{"formula": "PdBe2", "sg": "Fd-3m", "case": "spin-orbit: if heavy", "xc": "DFT (r2SCAN)", "r2SCAN logarithmically averaged phonon energy ħω_log, with the spin-orbit coupling correction if any [meV]": 23.8, "clean-limit London penetration depth (r2SCAN, with any spin-orbit correction) [nm]": 35, "coherence length ξ of the defect-free superconductor from r2SCAN, with any correction for spin-orbit interaction [nm]": 120, "r2SCAN pairing gap variation over the Fermi surface, with spin-orbit correction if any [%]": 32, "λ⟨ω²⟩ (r2SCAN, with any SOC correction) [meV²]": 1050}